DFT results

Within r2SCAN with HSE06 band edges, P on N's site in AlN [F-43m] (in the growth that favours it most) (remark: further charges may be stable) is found to have an energy of formation for net charge +1 with the electron chemical potential at the VBM of 1.50 eV and an energy of formation for net charge 0 with the electron chemical potential at the VBM of 2.76 eV. A vacancy on the Sn sublattice (V$_{Sn}$) in BeSnAsP [I2$_1$2$_1$2$_1$] (Δμ at the growth limit of lowest defect ΔH$_f$) was studied in r2SCAN with HSE06 band edges, where its energy of formation for net charge -4 with the electron chemical potential at the VBM equals 8.02 eV. Within r2SCAN with HSE06 band edges, Si on Ga's site in wurtzite GaAs [P63mc] (in the growth that favours it most) is found to have an energy of formation for net charge +1 with the electron chemical potential at the VBM of -0.18 eV, an energy of formation for net charge 0 with the electron chemical potential at the VBM of 1.15 eV and an energy of formation for net charge -1 with the electron chemical potential at the VBM of 2.90 eV. Within r2SCAN with HSE06 band edges, a N-on-O substitution (N$_{O}$) in ErPO$_4$ [I4$_1$/amd] (Δμ at the growth limit of lowest defect ΔH$_f$) is found to have an energy of formation for net charge 0 with the electron chemical potential at the VBM of 2.24 eV and an energy of formation for net charge -1 with the electron chemical potential at the VBM of 5.13 eV.